Crystal  Symmetry  Theory  Bulk modulus B0 [GPa]
AgInSeTe  R3m, no. 160  MACE-MPA-0 (machine-learned potential)  41